First-principles data

[MS2] Ruddlesden–Popper K2SrTa2O7: E_form = -2.9 eV/atom
[DFT (r2SCAN)] rock-salt LaS in Fm-3m: E_form = -2.4 eV/atom; vs measured: formation enthalpy = -109 kcal/mol (298 K)
[r²SCAN+rVV10] La6Ge3Se14 in P3: E_form = -1.7 eV/atom
[BLYP] Mg3SeTe2 in Cc, #9 (remark: doubtful: it includes the strain energy of another functional's geometry): E_form = -1.2 eV/atom